rhombohedral Cr2Se3 (space group R-3) / WC / net magnetic moment: 6.00 μB per formula unit
Co4Rh5Zn (space group P4/mmm) / LDA / net magnetic moment: 8.31 μB per formula unit
BaOsPF (space group P4/nmm) / r2SCAN / net magnetic moment: 0.00 μB per formula unit
CoPt2Be (space group P4/mmm) / PBE / net magnetic moment: 2.42 μB per formula unit
VCrPd (space group P4/nmm) / r2SCAN / net magnetic moment: 0.00 μB per formula unit
Li5Mn2CoP2H6 (space group C2/m) / r2SCAN / net magnetic moment: 0.00 μB per formula unit
cobalt monoboride (space group Pnma) / vdW-DF2 / net magnetic moment: 0.00 μB per formula unit
Ca2SnH2 (space group I4/mmm) / r2SCAN / net magnetic moment: 0.00 μB per formula unit
Ni7AsP2 (space group I4/mmm) / r2SCAN (remark: the magnetic order is undecided) / net magnetic moment: 0.00 μB per formula unit
SrPd6HgBi4 (space group P-1) / r2SCAN / net magnetic moment: 0.00 μB per formula unit
germanium telluride (space group R-3m) / r²SCAN+D4 / net magnetic moment: 0.00 μB per formula unit
BaV3O8 (space group P21/m) / HSE06 / net magnetic moment: 0.00 μB per formula unit
Cs2InCl5 (space group Pnma) / r²SCAN+rVV10 / net magnetic moment: 0.00 μB per formula unit
Ba2UCrO6 (space group Fm-3m) / PBEsol+SOC (remark: other calculations of this phase find no net moment) / net magnetic moment: 3.81 μB per formula unit
Cs5RbMn2O5 (space group Cm) / PBE+U / net magnetic moment: 0.00 μB per formula unit
aluminum phosphide (space group Cmcm) / r2SCAN / net magnetic moment: 0.00 μB per formula unit
W4B3 (space group Pc) / r2SCAN / net magnetic moment: 0.00 μB per formula unit
Cs9PTe3 (space group Pm-3m) / r²SCAN+rVV10 / net magnetic moment: 0.00 μB per formula unit
wolframite nickel tungstate / B3LYP (remark: not the ground state) / net magnetic moment: 2.00 μB per formula unit
VNiP (space group F-43m) / PBE (remark: another spin order may be lower) / net magnetic moment: 1.85 μB per formula unit
iron(II) oxide (space group I-4m2) / LDA / net magnetic moment: 0.00 μB per formula unit
LuAl3C3 (space group P63/mmc) / HSE06 / net magnetic moment: 0.00 μB per formula unit
neodymium oxytelluride (space group I4/mmm) / HSE06 (remark: 4f moments left out) / net magnetic moment: 0.00 μB per formula unit
PbTe23S12O84 (space group P1) / r²SCAN+rVV10 / net magnetic moment: 0.00 μB per formula unit
Ta2Mn3Si (space group R-3m) / r²SCAN+rVV10 (remark: another spin order may be lower) / net magnetic moment: 3.83 μB per formula unit
AuMnAs (space group P4/nmm) / PBEsol (remark: not the ground state) / net magnetic moment: 0.00 μB per formula unit
rock-salt scandium arsenide / r2SCAN / net magnetic moment: 0.00 μB per formula unit
PbHfGe4O12 (space group C2/m) / r²SCAN+rVV10 / net magnetic moment: 0.00 μB per formula unit
copper(I) bromide (space group P-43n) / r²SCAN+D4 / net magnetic moment: 0.00 μB per formula unit
Ag15CuBe8Ge8O32 (space group I-4) / HSE06 / net magnetic moment: 0.00 μB per formula unit
ThIr2P2 (space group P3121) / PBE / net magnetic moment: 0.00 μB per formula unit
Sr2MnCrO6 (space group Cm) / r²SCAN+U / net magnetic moment: 0.00 μB per formula unit